Calculated properties

Crystal & Symmetry & Functional & Result \\
\hline
MgSi₁₆O₃₂ & P2/m, monoclinic & hybrid DFT (HSE06) & computed Eg^dir 3.30 eV; computed Eg^SOC 3.25 eV \\
K2PbUS4 & P2/m & hybrid DFT (HSE06) & computed Eg^dir 2.56 eV \\
Rb5AsS4F2 & Amm2 & hybrid DFT (HSE06) & computed Eg^dir 3.21 eV; computed Eg^SOC 3.21 eV \\
Rb₂Ag₂SeS & Amm2, orthorhombic & r²SCAN+rVV10 & computed Eg^dir 2.07 eV \\
Na₃AsBr₆ & P2₁/c, monoclinic & r²SCAN+rVV10 & computed Eg^dir 3.31 eV \\
MgAu₂O₄ & I4₁/a, tetragonal & hybrid DFT (HSE06) & computed Eg^dir 2.95 eV \\
CdSbO2F & P21/m & hybrid DFT (HSE06) & computed Eg^dir 3.33 eV; computed Eg^SOC 3.24 eV; computed minimum direct band gap with spin-orbit coupling 3.32 eV \\
Na₃LaOs₂Si₂O₁₂ & P2₁, monoclinic & hybrid DFT (HSE06) & computed Eg^dir 2.27 eV; mass density 5.50 g/cm3; decomposition energy ΔEd (compound minus competing phases) 67 meV atom⁻¹ \\
CsTl₂PBr₆ & R3m, rhombohedral & hybrid DFT (HSE06) & computed Eg^dir 3.15 eV; computed Eg^SOC 2.73 eV; computed minimum direct band gap with spin-orbit coupling 2.91 eV \\
CsBiSeS & R3m & hybrid DFT (HSE06) & computed Eg^dir 2.24 eV; computed Eg^SOC 1.24 eV; computed minimum direct band gap with spin-orbit coupling 1.64 eV \\
C₅H₆N₄ & P1̄, triclinic & r²SCAN+rVV10 & computed Eg^dir 3.06 eV \\
Zr2Ni2AlSb & I-42d & hybrid DFT (HSE06) & computed Eg^dir 0.75 eV; computed Eg^SOC 0.70 eV; computed minimum direct band gap with spin-orbit coupling 0.75 eV \\